Calculated properties

ErCu(TeO3)2Br (space group P21/c) by r2SCAN meta-GGA → non-4f contribution to the total magnetic moment 0.00 μB per formula unit
TmCrB4 (thulium chromium boride) (space group Pbam) by r2SCAN meta-GGA → non-4f contribution to the total magnetic moment 0.00 μB per formula unit